Calculated properties

Compound; Space group; Method; Volume of the unit cell [Å³]; Number of atoms in the cell; Volume per atom [Å³]
PdPtSbCd; P3m1; PET-MAD-S 1.6 (machine-learned potential); 81.38; 4; 20.34